| compound | symmetry | theory | colour CIELAB (L*) | colour CIELAB (a*) | colour CIELAB (b*) | colour CIELAB (C*) |
|---|---|---|---|---|---|---|
| Fe$_2$Al | I4$_1$/amd | r2SCAN meta-GGA | 79 | 3 | 5 | 5 |
| Zr$_6$RuIr | I4/mmm | r2SCAN meta-GGA | 81 | -1 | 3 | 4 |
| Pd$_5$Au$_2$Bi | I4/mmm | r2SCAN meta-GGA | 83 | 0.00 | 5 | 5 |
| CaAg4In2Ga | R-3m | r2SCAN meta-GGA | 87 | -1 | -2 | 2 |
| HfVRu$_2$ | Fm$\bar{3}$m | r2SCAN meta-GGA | 81 | 1 | -1 | 1 |
| Ba$_2$Pd$_3$AuIn$_4$ | P$\bar{4}$m2 | r2SCAN meta-GGA | 87 | -5 | 18 | 19 |
| ScHf$_2$Ag | Pmma | r2SCAN meta-GGA | 79 | 0.00 | 2 | 2 |
| Ir$_5$Pt | Cmmm | r2SCAN meta-GGA | 89 | 1 | 0.00 | 1 |
| SrMg$_2$Au$_3$ | Cmcm | r2SCAN meta-GGA | 85 | -2 | 5 | 5 |
| Ta2PdSe4S2 | C2/m | r2SCAN+rVV10 | 66 | 0.00 | -2 | 2 |
| Y4C2TeSe | P-6m2 | r2SCAN meta-GGA | 66 | -6 | 6 | 9 |
| cubic Laves phase NaPt$_2$ | - | r2SCAN meta-GGA | 89 | -2 | 7 | 8 |